monoclinic Li2 S3 Te1 (P2$_1$/c, #14) was studied in r2SCAN meta-GGA, where its elastic stiffness C11 equals 56.4 GPa, its elastic stiffness C12 equals 13.1 GPa, its elastic stiffness C13 equals 12.9 GPa, its elastic stiffness C22 equals 51.5 GPa, its elastic stiffness C23 equals 12.8 GPa and its elastic stiffness C33 equals 49.3 GPa.

tetragonal As2 Ni7 V1 (I4/mmm, #139) was studied in r2SCAN meta-GGA, where its elastic stiffness C11 equals 236 GPa, its elastic stiffness C12 equals 150 GPa, its elastic stiffness C13 equals 164 GPa, its elastic stiffness C33 equals 241 GPa, its elastic stiffness C44 equals 103 GPa and its elastic stiffness C66 equals 88.3 GPa.

monoclinic Cu2 F1 O4 P1 (C2/c, #15) was studied in r2SCAN meta-GGA, where its elastic stiffness C46 equals -5.2 GPa.

Within r2SCAN meta-GGA, monoclinic C2 Cl10 Sc7 (C2/m, #12) is found to have an elastic stiffness C46 of -2.5 GPa.

tetragonal Al2 Pt5 Y1 (I4/mmm, #139) was studied in r2SCAN meta-GGA, where its elastic stiffness C11 equals 275 GPa, its elastic stiffness C12 equals 151 GPa, its elastic stiffness C13 equals 150 GPa, its elastic stiffness C33 equals 260 GPa, its elastic stiffness C44 equals 87.1 GPa and its elastic stiffness C66 equals 82.9 GPa.

Within r2SCAN meta-GGA, orthorhombic Ca3 Pd1 Pt2 (Cmmm, #65) is found to have an elastic stiffness C44 of 34.9 GPa, an elastic stiffness C55 of 34.7 GPa and an elastic stiffness C66 of 15.7 GPa.

tetragonal Ag1 Pd1 Si2 Y1 (I$\bar{4}$m2, #119) was studied in r2SCAN meta-GGA, where its elastic stiffness C11 equals 193 GPa, its elastic stiffness C12 equals 75.9 GPa, its elastic stiffness C13 equals 97.8 GPa, its elastic stiffness C33 equals 208 GPa, its elastic stiffness C44 equals 68.3 GPa and its elastic stiffness C66 equals 58.6 GPa.

Within r2SCAN+rVV10, rhombohedral Ag1 Au3 S2 (R$\bar{3}$m, #166) is found to have an elastic stiffness C11 of 53.0 GPa, an elastic stiffness C12 of 36.4 GPa, an elastic stiffness C13 of 63.4 GPa, an elastic stiffness C33 of 114 GPa, an elastic stiffness C44 of 11.9 GPa and an elastic stiffness C14 of -7.8 GPa.

Within r2SCAN meta-GGA, monoclinic Cu6 Pt1 Zn2 (C2/m, #12) is found to have an elastic stiffness C46 of 2.3 GPa.

Within r2SCAN+U, orthorhombic Mg1 Ni1 O4 Si1 (Pnma, #62) is found to have an elastic stiffness C11 of 212 GPa, an elastic stiffness C12 of 83.0 GPa, an elastic stiffness C13 of 88.0 GPa, an elastic stiffness C22 of 240 GPa, an elastic stiffness C23 of 94.7 GPa and an elastic stiffness C33 of 328 GPa.

Sr6S5 (C2/m) was studied in r2SCAN+rVV10, where its elastic stiffness C44 equals 34.9 GPa, its elastic stiffness C55 equals 35.4 GPa, its elastic stiffness C66 equals 29.9 GPa, its elastic stiffness C15 equals -7.1 GPa, its elastic stiffness C25 equals 7.2 GPa and its elastic stiffness C35 equals 0.1 GPa.

Within r2SCAN meta-GGA, SrCu2Ag3 (P6/mmm) is found to have an elastic stiffness C11 of 110 GPa, an elastic stiffness C12 of 57.2 GPa, an elastic stiffness C13 of 61.8 GPa, an elastic stiffness C33 of 133 GPa and an elastic stiffness C44 of 31.4 GPa.